At the PBEsol + spin-orbit coupling level, Rh3Te8 (rhodium telluride) (R-3, no. 148) shows a superconducting energy gap of 0.033 meV, a London magnetic penetration depth of 94 nm, a SC coherence length (ξ) of 1800 nm, a phonon-enhanced Sommerfeld coefficient of 13 mJ/(K² mol of formula units), a D(E_F) including both spins of 0.35 per eV per atom and a free-carrier plasma frequency of 2.5 eV.